Calculated properties

HfRuSn in Pnma, orthorhombic / r²SCAN / reflectivity (450 nm) 47 % / reflectivity (550 nm) 50 % / reflectivity (633 nm) 51 % / reflectivity (650 nm) 51 %
ordered Cd0.2Zn0.8Se in I-4m2, tetragonal, CB electrons / r²SCAN+SOC / Seebeck coefficient at 600 K and a carrier concentration of 1e+18 cm⁻³ -317 μV/K / Seebeck coefficient at 600 K and a carrier concentration of 1e+19 cm⁻³ -141 μV/K / Seebeck coefficient at 600 K and a carrier concentration of 1e+20 cm⁻³ -42 μV/K
body-centered tetragonal zinc monoxide / r²SCAN+D3(BJ)-ATM (remark: doubtful) / εs 9 [expt.: ZnO (P63mc): static permittivity = 8.75]
Zr5S2 in C2/c, (001) surface, 6.4 Å film / HSE06 (remark: doubtful: it includes the strain energy of another functional's geometry) / γ_surf 1.7 J m⁻²
BaCuZnAl in R3m / r²SCAN / ΔEf -0.3 eV per atom
Ba3MoO6 in C2/m, monoclinic, CB electrons / HSE06+SOC / highest power factor normalised by the relaxation time at 300 K 11 ×10¹⁰ W/(m K² s) / highest power factor normalised by the relaxation time at 600 K 30 ×10¹⁰ W/(m K² s) / highest power factor normalised by the relaxation time at 900 K 42 ×10¹⁰ W/(m K² s)
C8H4IO3Re in P2_12_12_1, orthorhombic / r²SCAN+rVV10 / V/N 14 Å³ per atom
Hf4GeC3 in Pm-3m / r²SCAN / speed of sound (longitudinal, polycrystalline) 5.756 km/s / transverse acoustic velocity vT in polycrystalline form 3.493 km/s / Debye temperature from elastic constants 473.4 K
(11-20) Tb2Cd7 surface in P-3m1, trigonal / r²SCAN / molecular H2O adsorption energy (DFT, r2SCAN) -1.07 eV
ZrAlSi in Cmcm, orthorhombic / r²SCAN / mean Bader atomic volume of zirconium 15.1 Å³ / mean Bader atomic volume of aluminum 10.5 Å³ / mean Bader atomic volume of silicon 25.1 Å³
WSi2(001) deposited on Y2SiO5(10-1) / r²SCAN+rVV10 (remark: this method failed a lab check: work of separation) / ideal work of separation 1.36 J m⁻²
TlSc2F7 in Cmmm / r²SCAN / effective electron mass in the c direction 1.4 mₑ / effective mass of electrons along the crystallographic b axis 3.6 mₑ / electron effective mass me* along the a direction 9.3 mₑ